Formula	Symmetry	Functional	Resistivity × MFP, worst axis [×10⁻¹⁶ Ω m²]	Transport spin polarisation [%]
Ba8Ca	I4/mmm	r²SCAN	60.2	42